threefold N beside Nb in HfO2, 2 nm on 1.6 nm of SiO2 | HSE06 trap levels in a Markov noise model with charge-sheet steps | log10 of the random telegraph noise in µV: 1.94